crystal & space group & case & method & lowest zone-center optical phonon frequency (negative if imaginary) [1/cm] \\
\hline
Hf₅Fe₄Ga intermetallic & P4/mmm, no. 123 & - & MACE-MPA-0 (machine-learned potential) & 38.45 \\
Ca₂Ag₂SeTeF₂ & P4mm, no. 99 & at the lattice parameters of Sr₂Ag₂SeTeF₂ & HSE & 35.67 \\
Hf₂SiO & P6₃/mmc, no. 194 & +0.5% isotropic strain within the (0001) plane & r²SCAN & 60.31 \\
lanthanum manganese zinc nitride La₆MnZnN₂ & I4/mmm, no. 139 & -1.2% isotropic strain within the (110) plane & GGA-PBEsol & 22.16 \\
NiAu₂Cu intermetallic & Pmmm, no. 47 & - & HSE & 76.62 \\
cobalt aluminum carbide Co₈Al₃C & P422, no. 89 & - & r²SCAN & -53.34 \\
Ba₂N₂I & C2/c, no. 15 & at the lattice parameters of Ba₂N₂Br & GGA-PBEsol & 64.92 \\
C₁₀H₈BrNO₂S & P-1, no. 2 & - & rVV10 & 41.82 \\